First-principles data

According to VASP (PBE, half hole), the H3CO–Si(O)(O)–Si–CH3 surface dimer under +2% strain has a ΔE_B(O 1s) of 0.52 eV and a Si 2p chemical shift for the left atom of 2.63 eV.
At the VASP (PBE, half hole) level, HO–Si(O)(O)–Si–NH2 dimers at +0.5% strain shows a ΔE_B(O 1s) of 0.81 eV, a Si 2p chemical shift for the left atom of 2.78 eV and a Si 2p core-level shift of the right atom of 0.84 eV.